Simulation summary

At the r2SCAN + spin-orbit coupling level, n-type carriers in Ca6AlN5 (space group P63/mcm) (remark: The undoped crystal's own electrons and holes change the coefficient by 10 μV/K or more up to 10¹⁸ per cm³ at 900 K, and the second set's often at heavier doping and lower temperature too. Those values hang on the gap, and on giving electrons and holes the same relaxation time. r2SCAN usually makes a gap too narrow) shows a highest power factor over relaxation time (300 K) of 2.5 ×10¹⁰ W/(m K² s), a highest power factor over relaxation time (600 K) of 7.1 ×10¹⁰ W/(m K² s) and a highest power factor over relaxation time (900 K) of 13 ×10¹⁰ W/(m K² s).
According to HSE06 + spin-orbit coupling, valence-band holes in ordered SnTe0.25Se0.5S0.25 (space group P2/m) has a highest power factor over relaxation time (300 K) of 24 ×10¹⁰ W/(m K² s), a highest power factor over relaxation time (600 K) of 71 ×10¹⁰ W/(m K² s) and a highest power factor over relaxation time (900 K) of 120 ×10¹⁰ W/(m K² s).